Simulation summary

[r²SCAN+rVV10] Cs2Ni3Se4 (Fmmm): modulus of rigidity = 13.9 GPa, E = 35.8 GPa, Poisson ratio (ν) = 0.29, ρ = 5.38 g/cm3, bulk modulus B = 23.7 GPa, elastic anisotropy (universal index) = 1.4
[DFT (r2SCAN)] NdPt3Be2 (P6/mmm): modulus of rigidity = 94 GPa, E = 239 GPa
[DFT (r2SCAN)] Rh2CuAl3 (P4/mmm): modulus of rigidity = 100 GPa, E = 255 GPa, Poisson ratio (ν) = 0.27, ρ = 7.39 g/cm3, bulk modulus B = 184 GPa, elastic anisotropy (universal index) = 0.27
[r²SCAN+rVV10] CaLa2Sb2 (I4/mmm): modulus of rigidity = 29 GPa, E = 73 GPa
[r²SCAN+rVV10] GeF4 (I-43m): modulus of rigidity = 5 GPa, E = 14 GPa
[DFT (r2SCAN)] Y2CrAlC (P4/mmm): modulus of rigidity = 67.8 GPa, E = 164 GPa, Poisson ratio (ν) = 0.21, ρ = 4.58 g/cm3, bulk modulus B = 92.8 GPa, elastic anisotropy (universal index) = 0.44
[DFT (r2SCAN)] Ag3(NO3)2(SCN) (P-1): modulus of rigidity = 7.1 GPa, E = 19.8 GPa, Poisson ratio (ν) = 0.40, ρ = 4.33 g/cm3, bulk modulus B = 29.5 GPa, elastic anisotropy (universal index) = 1.7; vs experimental value: density 4.4 g/cm³ (single crystal, X-ray density, X-ray diffraction)
[r²SCAN+rVV10] LuSI (Pmmn): modulus of rigidity = 17.4 GPa, E = 41.9 GPa, Poisson ratio (ν) = 0.20, ρ = 5.75 g/cm3, bulk modulus B = 16.2 GPa, elastic anisotropy (universal index) = 3.0; vs experimental value: LuSI (hexagonal): density 5.7 g/cm³ (X-ray density)
[r²SCAN+rVV10] Na3InS3 (C2/c): modulus of rigidity = 11.7 GPa, E = 30.9 GPa, Poisson ratio (ν) = 0.32, ρ = 2.70 g/cm3, bulk modulus B = 27.5 GPa, elastic anisotropy (universal index) = 1.0
[r²SCAN+rVV10] AgBi2SnSe5 (Cmc21): modulus of rigidity = 10.4 GPa, E = 28.4 GPa, Poisson ratio (ν) = 0.37, ρ = 7.10 g/cm3, bulk modulus B = 36.7 GPa, elastic anisotropy (universal index) = 2.0
[DFT (r2SCAN)] V2Te3 (P21/m): modulus of rigidity = 31.4 GPa, E = 77.7 GPa, Poisson ratio (ν) = 0.24, ρ = 6.41 g/cm3, bulk modulus B = 48.7 GPa, elastic anisotropy (universal index) = 0.21
[DFT (r2SCAN)] Y2PdGa6 (Fm-3m): modulus of rigidity = 41.0 GPa, E = 107 GPa, Poisson ratio (ν) = 0.31, ρ = 6.96 g/cm3, bulk modulus B = 91.9 GPa, elastic anisotropy (universal index) = 0.81
[r²SCAN+rVV10] C14H26Cu2N4O10 (P-1): modulus of rigidity = 10.6 GPa, E = 27.6 GPa, Poisson ratio (ν) = 0.30, ρ = 1.82 g/cm3, bulk modulus B = 17.9 GPa, elastic anisotropy (universal index) = 4.3
[r²SCAN+rVV10] La5B2N6 (C2/m): modulus of rigidity = 74 GPa, E = 190 GPa
[r²SCAN+rVV10] Sr2CoIr (R3m): modulus of rigidity = 15.1 GPa, E = 39.9 GPa, Poisson ratio (ν) = 0.32, ρ = 5.88 g/cm3, bulk modulus B = 31.9 GPa, elastic anisotropy (universal index) = 7.9
[DFT (r2SCAN)] Dy2Al (Pnma): modulus of rigidity = 31.5 GPa, E = 80.0 GPa, Poisson ratio (ν) = 0.27, ρ = 7.47 g/cm3, bulk modulus B = 57.4 GPa, elastic anisotropy (universal index) = 0.41
[DFT (r2SCAN)] VFe6Al5 (C2/m): modulus of rigidity = 101 GPa, E = 233 GPa, Poisson ratio (ν) = 0.15, ρ = 5.93 g/cm3, bulk modulus B = 109 GPa, elastic anisotropy (universal index) = 0.39
[DFT (r2SCAN)] Mg2Mn3VS8 (C2/m): modulus of rigidity = 25.4 GPa, E = 68.3 GPa, Poisson ratio (ν) = 0.34, ρ = 3.18 g/cm3, bulk modulus B = 72.5 GPa, elastic anisotropy (universal index) = 1.6
[DFT (r2SCAN)] Mo3B2 (P4/mbm): modulus of rigidity = 183 GPa, E = 461 GPa, Poisson ratio (ν) = 0.26, ρ = 9.05 g/cm3, bulk modulus B = 315 GPa, elastic anisotropy (universal index) = 0.05; vs experimental value: density 9.07 g/cm³ (tetragonal, theoretical density from lattice)
[DFT (r2SCAN)] Ti3Nb2Ge3 (P63/mcm): modulus of rigidity = 67 GPa, E = 175 GPa
[DFT (r2SCAN)] Fe2Ni5Zn (I4/mmm): modulus of rigidity = 80.5 GPa, E = 211 GPa, Poisson ratio (ν) = 0.31, ρ = 8.80 g/cm3, bulk modulus B = 189 GPa, elastic anisotropy (universal index) = 1.4
[DFT (r2SCAN)] Mn5Ge (Cmmm): modulus of rigidity = 50.5 GPa, E = 123 GPa, Poisson ratio (ν) = 0.22, ρ = 6.90 g/cm3, bulk modulus B = 72.5 GPa, elastic anisotropy (universal index) = 2.4
[r²SCAN+rVV10] ScWN2 (P-1): modulus of rigidity = 189 GPa, E = 469 GPa
[DFT (r2SCAN)] MgZn4Se5 (P3m1): modulus of rigidity = 26 GPa, E = 68 GPa